Computed values

Compound, Space group, Method, Result
HfNbO4, "I-4m2, No. 119", PBEsol+DMFT, γel 36.684 mJ/(mol K²)
CrRu3V2, "Cmmm, No. 65", r2SCAN, energy above the ground-state hull 48 meV per atom; cohesion energy 5.49 eV per atom; total DOS at the Fermi energy 0.83 per eV per atom; unrenormalized Sommerfeld coefficient γ0 11.76 mJ/(mol K²); calculated density 9.43 g/cc
Ca2LaNi4In2, C2/m, r2SCAN, energy above the ground-state hull 95 meV per atom; cohesion energy 3.80 eV per atom; total DOS at the Fermi energy 0.61 per eV per atom; unrenormalized Sommerfeld coefficient γ0 12.96 mJ/(mol K²); calculated density 6.16 g/cc
NbRh3, "Pm-3m, No. 221", r2SCAN, heat capacity Cp at 300 K 97.2 J/(mol K); gravimetric heat capacity (T = 300 K) 0.242 J/g·K; electronic heat capacity 1.6 J/(mol K)
AlCaPt, "Pbcm, No. 57", r2SCAN, energy above the ground-state hull 10 meV per atom; cohesion energy 4.81 eV per atom; total DOS at the Fermi energy 0.39 per eV per atom; unrenormalized Sommerfeld coefficient γ0 2.73 mJ/(mol K²); calculated density 6.98 g/cc; spin-orbit-corrected formation energy per atom -1.004 eV per atom
Tl3Cu2Cl4F2, I4/mmm, r2SCAN, energy above the ground-state hull 92 meV per atom; cohesion energy 3.08 eV per atom; total DOS at the Fermi energy 0.10 per eV per atom; unrenormalized Sommerfeld coefficient γ0 2.8 mJ/(mol K²); calculated density 5.88 g/cc; spin-orbit-corrected formation energy per atom -1.123 eV per atom
Hg2Tl6Sb, P-62m, r2SCAN, energy above the ground-state hull 9 meV per atom; cohesion energy 1.80 eV per atom; total DOS at the Fermi energy 0.26 per eV per atom; unrenormalized Sommerfeld coefficient γ0 5.58 mJ/(mol K²); calculated density 10.52 g/cc; spin-orbit-corrected formation energy per atom -0.003 eV per atom
V5Mo7, C2/m, PBEsol+DMFT, γel 21.10 mJ/(mol K²)